{"compound": "B3 AlP", "system": "[111] axis strained uniaxially by +2%", "method": "GGA-PBEsol", "wavenumber of the lowest-lying optical phonon at the Brillouin zone centre (negative if imaginary) [cm-1]": 424.7, "κl,avg (300 K) [W m-1 K-1]": 83.34, "phonon thermal conductivity κph in the plane normal to c at 300 K [W m-1 K-1]": 84.78, "κl,avg (300 K, no isotope scattering) [W m-1 K-1]": 83.34, "experimental value": "unstrained AlP (sphalerite, F-43m): thermal conductivity 92 W/(m K) (300 K); unstrained AlP (zincblende, F-43m): thermal conductivity 90 W/(m K)"}